| Compound | Method | d_min (film–substrate) [Å] | Interface dipole [eV] |
|---|---|---|---|
| fcc silver (100)/wurtzite-derived Mg2PN3 (100) stack | r2SCAN+rVV10 | 2.40 | 1.44 |